1. HfZr3Pt2 in P4mm: optB88-vdW conventional cell volume 119.3 Å³, number of atoms in the cell 6
2. ScAgSe2 in P3m1: DFT-r2SCAN conventional cell volume 95.31 Å³, number of formula units Z 1
3. VNbRh6 in P4/mmm: DFT-r2SCAN conventional cell volume 111.7 Å³, number of formula units Z 1
4. MgAl7 in R-3m: SevenNet-0 (machine-learned potential) (remark: doubtful: it relaxed to a cell whose proportions differ from the given one's by over 8%) conventional cell volume (hexagonal axes) 413.9 Å³, number of formula units Z 3
5. Cd3ZnS2Se2 in Cmm2: Stillinger-Weber (force field) conventional cell volume 399.1 Å³, number of formula units Z 2
6. MgAuInSe2 in P2_1/m: r2SCAN+rVV10 conventional cell volume (80 atoms) 1841 Å³
7. B2 RhGa: DFT-PBEsol conventional cell volume 26.90 Å³, number of formula units Z 1
8. AgMo2O6 in Pm: DFT-r2SCAN conventional cell volume (Z = 1) 124.1 Å³, volume per atom 13.79 Å³
9. InGa2AlS6 in R3: DFT-PBE conventional cell volume (hexagonal axes, 30 atoms) 582.7 Å³
10. Pt in Fm-3m: PET-OMat-S (machine-learned potential) conventional cell volume 62.50 Å³, number of atoms in the cell 4, volume per atom 15.63 Å³
11. orthorhombic perovskite SrPbO3: revPBE+D3 conventional cell volume 301.0 Å³, number of formula units Z 4, volume per atom 15.05 Å³
12. LuMgPd in P-62m: DFT-r2SCAN conventional cell volume 185.0 Å³, number of formula units Z 3
13. Na2Y2B2TeO10 in P21/c: r2SCAN+rVV10 conventional cell volume (34 atoms) 405.6 Å³, volume per atom 11.93 Å³
14. Sc2Pt4SiGe in Amm2: DFT-PBEsol conventional cell volume 255.4 Å³, number of atoms in the cell 16
15. K2Ti3Te4 in C2/m: r2SCAN+rVV10 conventional cell volume 558.5 Å³, number of atoms in the cell 18
16. Ru2Ga3 in I4/mmm: DFT-PBEsol conventional cell volume 136.7 Å³, number of atoms in the cell 10, volume per atom 13.67 Å³
17. BaPt2Sb2 in I4/mmm: DFT-PBEsol conventional cell volume 246.2 Å³, number of atoms in the cell 10, volume per atom 24.62 Å³
18. α-GeTe in R3m: optB86b-vdW conventional cell volume (hexagonal axes) 164.2 Å³, number of atoms in the cell 6, volume per atom 27.36 Å³
19. Zr2Nb3C2N3 in Cm: DFT-PBEsol conventional cell volume (20 atoms) 226.1 Å³, volume per atom 11.31 Å³
20. BiCuO2 in Pbca: r2SCAN+U conventional cell volume 580.8 Å³, number of atoms in the cell 32, volume per atom 18.15 Å³
21. Ag2In2TeSe3 in C2: PET-MAD-S 1.6+D3(BJ) (machine-learned potential) conventional cell volume (16 atoms) 461.1 Å³
22. BaAg2SiSe4 in I-42m: DFT-HSE06 conventional cell volume (Z = 2) 424.2 Å³
23. Sr2Ag in Pnnm: DFT-r2SCAN conventional cell volume 261.8 Å³, number of atoms in the cell 6
24. Fe3Pd3Pt2 in C222: DFT-r2SCAN conventional cell volume (Z = 2) 226.6 Å³